[DFT (r2SCAN)] Tb3Mg11Ru2 (space group P-3m1): conventional cell volume (16 atoms) = 370.9 Å³
[hybrid DFT (HSE06)] AuIn2 (space group I4/mcm): unit cell volume = 267.2 Å³, number of atoms in the cell = 12
[MACE-MPA-0 (machine-learned potential)] TiGeO4 (space group Cmmm): volume of the conventional unit cell (Z = 2) = 122.5 Å³, volume per atom = 10.21 Å³
[DFT (PBE)] In2Ga3P2As3 (space group Imm2): cell volume V = 495.6 Å³, number of formula units Z = 2, volume per atom = 24.78 Å³
[DFT (PBEsol)] Mg2Zn3Se5 (space group I4/mmm): volume of the conventional unit cell = 381.9 Å³, number of formula units Z = 2, volume per atom = 19.10 Å³
[DFT (PBE)] IrPtGe2 (space group Pmc21): unit cell volume = 130.7 Å³, number of atoms in the cell = 8, volume per atom = 16.34 Å³
[MACE-MPA-0 (machine-learned potential)] NaLaScNbO6 (space group R3): cell volume (hexagonal axes) = 422.5 Å³, number of atoms in the cell = 30, volume per atom = 14.08 Å³
[DFT (r2SCAN)] NaFe4Al8 (space group I4/mmm): volume of the unit cell (Z = 2) = 381.4 Å³